| Crystal | Symmetry | Functional | Remark | Result |
|---|---|---|---|---|
| fergusonite YTaO4 | C2/c, No. 15 | hybrid DFT (HSE06) | - | conventional cell volume 293.1 Å³; number of formula units Z 4; volume per atom 12.21 Å³ |
| Pb4SSe3 | R-3m | rev-vdW-DF2 | - | conventional cell volume (hexagonal axes) 714.4 Å³; number of formula units Z 3 |
| MgVO2 | P4mm, No. 99 | r2SCAN+U | - | conventional cell volume (40 atoms) 390.0 Å³ |
| LaCuAg3Si2 | Amm2, No. 38 | DFT-PBEsol | - | conventional cell volume (14 atoms) 247.1 Å³ |
| BaB12Si | P4/mmm, No. 123 | DFT-PBEsol | - | conventional cell volume (Z = 1) 146.4 Å³; volume per atom 10.45 Å³ |
| CaAgS2 | P4/mmm, No. 123 | r2SCAN-L | - | conventional cell volume (4 atoms) 82.92 Å³; volume per atom 20.73 Å³ |
| MnRh2Ga4 | P4/mmm, No. 123 | DFT (r2SCAN) | - | conventional cell volume (Z = 1) 104.8 Å³ |
| CaAuO2 | Cmmm, No. 65 | DFT (r2SCAN) | - | conventional cell volume (Z = 4) 222.5 Å³ |
| ScAlN2 | R-3m, No. 166 | DFT-PBE | - | conventional cell volume (hexagonal axes) 120.0 Å³; number of formula units Z 3 |
| SrCu2Ga | R-3m | DFT (r2SCAN) | - | conventional cell volume (hexagonal axes, Z = 3) 248.8 Å³ |
| Cu2ZrS3 | P2_1/m, No. 11 | MACE-MPA-0+D3(BJ) (machine-learned potential) | doubtful: this method may have relaxed the cell to another structure than the given one | conventional cell volume (Z = 2) 211.9 Å³ |
| CsLiZnS2 | I-4m2, No. 119 | r2SCAN+D3(BJ) | - | conventional cell volume 225.5 Å³; number of atoms in the cell 10 |
| AgRhO2 | R-3m, No. 166 | DFT-PBEsol | - | conventional cell volume (hexagonal axes, Z = 3) 143.6 Å³ |
| Ba2SrLu4O9 | R3, No. 146 | PBEsol+D3(BJ) | - | conventional cell volume (hexagonal axes, 48 atoms) 736.6 Å³; volume per atom 15.35 Å³ |
| ZrBeB | P-6m2, No. 187 | DFT (r2SCAN) | - | conventional cell volume 35.25 Å³; number of formula units Z 1 |
| Ba2HgBiP | P2_1/m, No. 11 | r2SCAN+rVV10 | - | conventional cell volume (Z = 2) 361.3 Å³ |
| WNbV2C3 | R3m | DFT-PBEsol | - | conventional cell volume (hexagonal axes, Z = 3) 222.0 Å³; volume per atom 10.57 Å³ |
| ScInSi2O7 | C2, No. 5 | MACE-MPA-0 (machine-learned potential) | - | conventional cell volume (22 atoms) 268.1 Å³; volume per atom 12.19 Å³ |
| CsNa2TlI4 | P2/m, No. 10 | r2SCAN+rVV10 | - | conventional cell volume (Z = 1) 321.8 Å³ |
| SnGe4Si7 | Cm, No. 8 | DFT (r2SCAN) | - | conventional cell volume (24 atoms) 530.1 Å³ |
| B1 SiC | - | DFT-PBEsol | - | conventional cell volume 65.56 Å³; number of formula units Z 4 |
| WSi | P4/nmm, No. 129 | TPSS | - | conventional cell volume 55.65 Å³; number of formula units Z 2 |
| Fe2Pd3Au | Cmmm, No. 65 | PET-OMat-S (machine-learned potential) | - | conventional cell volume 178.0 Å³; number of atoms in the cell 12 |
| CsRb2BN2 | P4_2/mnm, No. 136 | r2SCAN+rVV10 | - | conventional cell volume (Z = 2) 274.2 Å³ |